r2SCAN+rVV10 predicts that CsSmS2 in P63/mmc has a valence-band hole effective mass within the ab plane of 0.96 m₀ and an effective mass of holes in the c direction of 10 m₀.

r2SCAN predicts that ZnAu₂AgSc₄ in R3̄m has an absorptive part of the interband relative permittivity at 3 eV of 8.5 and an absorptive part of the interband relative permittivity at 5 eV of 6.7.

r2SCAN+U gives Cu₃Ag₄F₁₀ in Immm a volume of 13.0 Å3/atom.

r2SCAN+rVV10 gives Np₂BrCl₈ in C2/m an absolute local spin moment on Np including SOC of 2.37 μB and a total spin moment (SOC included) of 4.76 μB per formula unit.

HSE06 + spin-orbit coupling gives holes in MgSb₂Se₄ in C2/m a Seebeck coefficient S at T = 600 K and doping concentration 1e+18 cm⁻³ of 565 uV/K, a Seebeck coefficient S at T = 600 K and doping concentration 1e+19 cm⁻³ of 367 uV/K, a Seebeck coefficient S at T = 600 K and doping concentration 1e+20 cm⁻³ of 182 uV/K and a Seebeck coefficient S at T = 600 K and doping concentration 1e+21 cm⁻³ of 79 uV/K.

HSEsol gives AlBa₂AsO₆ in Fm3̄m (remark: doubtful) a harmonic mean of the directional hole effective masses of 1.068 m₀.

r2SCAN+rVV10 gives DyNd₃(202̄1) surface in P6₃/mmc a γ_surf of 1.02 J/m².

r2SCAN+rVV10 predicts that CrKP₂Se₃S₄ in C2 has an effective mass of electrons of 3.50 m₀.

r2SCAN+rVV10 shifted to the HSE06 gap gives C₁₅H₁₀F₃NO₂ in P2₁ a long-wavelength refractive index of 1.83, an ε∞ of 3.35, a RI at 589 nm of 1.91, a zero-frequency electronic birefringence Δn(0) of 0.196, a Δn(589 nm) of 0.215 and an Abbe's number of 13.

r2SCAN+U+rVV10 gives Mn₆CdLi₇S₇Br₇ in R3 a ΔHf of -1.33 eV/atom.

r2SCAN+rVV10 gives La6SbAs3Se2 in C2/m a plasma frequency of 3.39 eV, a square root of the mean-square Fermi velocity of 6.53 ×10⁵ m/s, a ρ0 × λ of 28.6 ×10⁻¹⁶ Ω m², a smallest intraband plasma frequency of 3.06 eV, a maximum plasma frequency of 3.54 eV and a ρ0λ along the best axis of 26.4 ×10⁻¹⁶ Ω m².

r2SCAN with HSE06 band edges predicts that an oxygen monovacancy in Sb₂S₃O₁₂ in P2₁/c (reduced coordinates (0.21, 0.06, 0.07), position 4e) (remark: further charges may be stable) has a (2+/0) charge transition level above the VBM of 1.87 eV and a (2+/0) charge transition level below the CBM of 3.71 eV.